SCAN+rVV10 gives NaAuC2 in #123 a volume of the conventional unit cell (4 atoms) of 69.63 Å³ and a volume per atom of 17.41 Å³.

DFT-PBE gives anatase-type SnO2 in #141 a volume of the conventional unit cell (12 atoms) of 170.7 Å³.

PET-OMat-S (machine-learned potential) predicts that Li2PbGeS4 in #121 has a volume of the conventional unit cell of 341.7 Å³ and a number of formula units Z of 2.

DFT-r2SCAN gives YGe6Te2 in #166 a volume of the conventional unit cell (hexagonal axes) of 1468 Å³, a number of formula units Z of 6 and a volume per atom of 27.18 Å³.

MACE-MPA-0 (machine-learned potential) predicts that Fe3GaCd2 in #123 has a volume of the conventional unit cell of 90.44 Å³, a number of atoms in the cell of 6 and a volume per atom of 15.07 Å³.

DFT-PBE gives VTaCSi in #160 a volume of the conventional unit cell (hexagonal axes) of 155.8 Å³, a number of atoms in the cell of 12 and a volume per atom of 12.98 Å³.

DFT-PBE gives Ta3IrB6 in #25 a volume of the conventional unit cell of 197.0 Å³, a number of atoms in the cell of 20 and a volume per atom of 9.850 Å³.

DFT-r2SCAN gives BaNa2Y in P4/mmm a volume of the conventional unit cell of 163.5 Å³ and a number of formula units Z of 1.

DFT-r2SCAN gives YZr5Al3 in #193 a volume of the conventional unit cell (18 atoms) of 383.8 Å³.

PBE+D3(BJ) gives Na2Zn2CSe in P4mm a volume of the conventional unit cell of 99.97 Å³ and a number of atoms in the cell of 6.

DFT-r2SCAN gives Mo2Mn6P3 in Pmmn a volume of the conventional unit cell of 280.5 Å³ and a number of formula units Z of 2.

MACE-MPA-0 (machine-learned potential) gives Cd2Mg5Te7 in #160 a volume of the conventional unit cell (hexagonal axes, Z = 3) of 1472 Å³.

vdW-DF gives Zr2WSi2 in #127 a volume of the conventional unit cell of 177.2 Å³ and a number of formula units Z of 2.

DFT-r2SCAN gives Zr2RuAu in #123 a volume of the conventional unit cell of 74.60 Å³ and a number of atoms in the cell of 4.

DFT-r2SCAN gives Mg5Re2H12 in #166 a volume of the conventional unit cell (hexagonal axes) of 552.3 Å³, a number of atoms in the cell of 57 and a volume per atom of 9.690 Å³.

MACE-MPA-0 (machine-learned potential) predicts that LaB2O4Br in #2 has a volume of the conventional unit cell of 232.4 Å³ and a number of atoms in the cell of 16.

DFT (LDA) predicts that IrP4 in #71 has a volume of the conventional unit cell of 148.6 Å³ and a number of formula units Z of 2.

rev-vdW-DF2 predicts that 2H-WS2 in P63/mmc has a volume of the conventional unit cell of 108.0 Å³ and a number of formula units Z of 2.

PET-MAD-S 1.6 (machine-learned potential) gives rocksalt BaO a volume of the conventional unit cell of 170.1 Å³, a number of formula units Z of 4 and a volume per atom of 21.26 Å³.

r²SCAN+rVV10 gives C21H12 in R3c a volume of the conventional unit cell (hexagonal axes) of 1750 Å³ and a number of formula units Z of 6.

DFT-PBEsol predicts that CsLuScCAs in Pmm2 has a volume of the conventional unit cell of 150.4 Å³, a number of formula units Z of 1 and a volume per atom of 30.08 Å³.

DFT-r2SCAN predicts that Hf2ZrC2N in #156 has a volume of the conventional unit cell of 74.34 Å³ and a number of atoms in the cell of 6.

r²SCAN+rVV10 predicts that Tl2WO4 in #164 has a volume of the conventional unit cell of 268.9 Å³ and a number of atoms in the cell of 14.

DFT-HSE06 predicts that ZnGaAlSO3 in #1 has a volume of the conventional unit cell of 100.2 Å³ and a number of formula units Z of 1.